Calculated properties

TaRe2Al (Fm-3m) was studied in r2SCAN, where its formation energy equals -0.29 eV/atom.